Calculated properties

crystal; space group; case; functional; remark; ΔHf [eV atom⁻¹]
C20H30MnN16O4S2; P-1; -; r2SCAN+rVV10; -; -0.10
trigonal Ge3S4Se2; P3m1; -; r2SCAN+rVV10; -; -0.28
orthorhombic Si4TaTi; F222; -; HSE06 hybrid DFT; -; -0.56
tetragonal AgIr7; P4/mmm; -; r2SCAN+SOC; -; 0.11
rhombohedral Mg3O6Ru; R-3; -; r2SCAN meta-GGA; -; -2.12
tetragonal AgAuMn; I4mm; -; r2SCAN meta-GGA; -; -0.17
triclinic ClIZr; P1; P1 order; DFT-LDA; doubtful: it includes the strain energy of another functional's geometry; -1.66
tetragonal C3Ta2Ti; I4/mmm; -; vdW-DF2; -; -0.74